Calculated properties

At the DFT (r2SCAN) level, tetragonal CaRhSn (P4/nmm, tetragonal) shows a Vzz at the Ca nucleus of -0.59 ×10²¹ V/m², a (Vxx − Vyy)/Vzz at the Ca site of 0.00, a Ca quadrupolar coupling magnitude of 0.582 MHz, a position of the highest-frequency peak in the calcium NQR spectrum of 0.125 MHz, a Vzz at the Rh nucleus of -0.74 ×10²¹ V/m² and a (Vxx − Vyy)/Vzz at the Rh site of 0.00.